Calculated properties

Crystal & Space group & Case & Theory & Mean IS (rel. to Ir-189 source) [mm/s] \\
\hline
C14 CeOs2 & P63/mmc & 189Os Mössbauer spectrum & r²SCAN & -1.46 \\